Compound	Method	Remark	Insulator density [g/cm³]	Insulator's optical permittivity
amorphous HfO2 on monolayer MoS2	r2SCAN	a learned potential made the glass; this method failed its lab check	8.912	4.128
GaN channel with an a-BaSiO₃ dielectric	r2SCAN	a learned potential made the glass	3.955	2.656
4H-SiC channel with an a-Mg₀.₆Ca₀.₄O dielectric	r2SCAN	a learned potential made the glass	2.867	3.074
GaN channel with an a-In₂Si₂O₇ dielectric	r2SCAN	a learned potential made the glass	4.184	2.917